Simulation summary

DFT (PBEsol) gives Zn2STe (P-4m2) (+1.2% biaxial strain in the (001) plane) a m_e* of 0.12 m₀.
DFT (PBE) gives BaTeO3 (R3m) a m_e* of 0.44 m₀.
PBE+D3(BJ) gives K2Te3 (Pnma) (+2.4% shear strain between [010] and [001]) a m_e* of 0.20 m₀.
GLLB-SC gives ordered In0.5Ga0.5N (P3m1) (ε_biax = +2.4% in the (0001) plane, all other strains zero) a m_e* of 0.08 m₀.